DFT results

| crystal | space group | theory | result |
|---|---|---|---|
| monoclinic CuTi2O2(PO4)2 | P21/c | HSE06 | clamped-ion dielectric permittivity ε(∞) 3.59; refractive index n 1.90; linear birefringence 0.148; normal-incidence reflectivity from ε_∞ 0.096; electronic dipole polarizability 19.5 Å³ per formula unit |
| cubic Zn4P6N12Se | I-43m | r²SCAN | clamped-ion dielectric permittivity ε(∞) 4.30; ionic dielectric constant ε_ion 3.88; refractive index n 2.07; linear birefringence 0.000; normal-incidence reflectivity from ε_∞ 0.122; electronic dipole polarizability 34.8 Å³ per formula unit |
| alpha-PbAlO(BO3) | - | r²SCAN | clamped-ion dielectric permittivity ε(∞) 3.95; ionic dielectric constant ε_ion 7.96; refractive index n 1.99; linear birefringence 0.110; normal-incidence reflectivity from ε_∞ 0.109; electronic dipole polarizability 9.62 Å³ per formula unit |
| TiGe2O6 | C2/c | HSE06 | clamped-ion dielectric permittivity ε(∞) 3.48; refractive index n 1.86; linear birefringence 0.089; normal-incidence reflectivity from ε_∞ 0.091; electronic dipole polarizability 12.5 Å³ per formula unit |
| cubic Ni3FeSe4 | P-43m | r2SCAN+U and HSE06 | clamped-ion dielectric permittivity ε(∞) 8.61; ionic dielectric constant ε_ion 1.05; refractive index n 2.93; linear birefringence 0.300; normal-incidence reflectivity from ε_∞ 0.242; electronic dipole polarizability 30.3 Å³ per formula unit |